Simulation summary

Within r²SCAN, Ba2Cu2CoO2S2 (No. 139) is found to have a unit-cell volume (18 atoms) of 310.8 Å³ and a volume per atom of 17.27 Å³.
Within PET-OMat-S (machine-learned potential), SrBrI (No. 129) is found to have a conventional cell volume of 215.4 Å³ and a number of formula units Z of 2.
Within LAK, CsRbH2I4 (No. 97) is found to have a unit cell volume of 642.9 Å³ and a number of formula units Z of 2.
Within HSE06, KNa3O2 (No. 122) is found to have a cell volume V of 386.4 Å³, a number of formula units Z of 4 and a volume per atom of 16.10 Å³.
Co2RuSi2 (Fmmm) was studied in mBEEF, where its unit-cell volume equals 236.2 Å³ and its number of formula units Z equals 4.
Within WC, Nb4B2SnAs (No. 187) is found to have a cell volume of 122.9 Å³ and a number of formula units Z of 1.
RuWO4 (No. 109) was studied in HSE06, where its volume of the conventional unit cell equals 260.1 Å³ and its number of atoms in the cell equals 24.
hcp Al (No. 194) was studied in EAM (force field), where its conventional cell volume equals 33.97 Å³, its number of atoms in the cell equals 2 and its volume per atom equals 16.98 Å³.
BeHg3S4 (No. 38) was studied in PET-OMat-S (machine-learned potential), where its cell volume V equals 373.5 Å³, its number of formula units Z equals 2 and its volume per atom equals 23.34 Å³.
Within r2SCANh, Zn26AuO27 (No. 139) is found to have a conventional cell volume of 1058 Å³ and a number of atoms in the cell of 108.
Ba3Sr3SSe3Te2 (No. 8) was studied in PBEsol, where its unit cell volume (24 atoms) equals 813.9 Å³.
Ba2PaIrO6 (No. 225) was studied in r²SCAN, where its unit cell volume (40 atoms) equals 599.2 Å³.
BaZr4N6 (Cmcm) was studied in r²SCAN, where its unit cell volume equals 612.5 Å³ and its number of formula units Z equals 4.
PtMg2 (No. 225) was studied in PBE, where its unit cell volume equals 247.5 Å³ and its number of formula units Z equals 4.
Within r²SCAN, TaV4 (No. 87) is found to have a cell volume V (Z = 2) of 142.9 Å³.
SiO2 (No. 33) was studied in PBEsol, where its cell volume V equals 182.6 Å³ and its number of formula units Z equals 4.
Within PBEsol, TaTiGe2Si2 (C2) is found to have a cell volume V (Z = 2) of 177.9 Å³.
Within LDA, In2GeSTe2 (P3m1) is found to have a unit cell volume of 150.8 Å³ and a number of formula units Z of 1.
Pb4SeS3 (No. 221) was studied in PET-OMAD-S (machine-learned potential), where its cell volume V equals 211.4 Å³ and its number of formula units Z equals 1.
Within LDA, GaB5N3P3 (No. 156) is found to have a cell volume V (12 atoms) of 113.8 Å³ and a volume per atom of 9.483 Å³.
Within PET-OMat-S (machine-learned potential), MoPtNi2 (No. 139) is found to have a unit cell volume (8 atoms) of 105.1 Å³.
GaAlBi2 (R3m) was studied in PBEsol, where its unit cell volume (hexagonal axes) equals 382.6 Å³ and its number of atoms in the cell equals 12.
MgVO3 (Cmcm) was studied in PBEsol, where its cell volume equals 277.2 Å³, its number of formula units Z equals 4 and its volume per atom equals 13.86 Å³.
FeAlGa (Fdd2) was studied in r2SCAN+rVV10, where its unit cell volume (Z = 8) equals 299.5 Å³.